First-principles data

| crystal | symmetry | method | result |
|---|---|---|---|
| AgZn2BS4 | I-4, no. 82 | r²SCANh | unit cell volume (Z = 2) 288.0 Å³; volume per atom 18.00 Å³ |
| wurtzite AlN | - | TPSS | unit cell volume (Z = 2) 42.13 Å³ |